Calculated properties

Calculations on CoGaAlO4 (space group P4_122) with r2SCAN+U yield an energy above the convex hull of 4 meV/atom and a crystallographic density Dx of 5.23 g/cm^3.

Calculations on Ba3SrY8Cu4O20 (space group Pm) with r2SCAN+U yield an energy above the convex hull of 9 meV/atom and a crystallographic density Dx of 6.06 g/cm^3.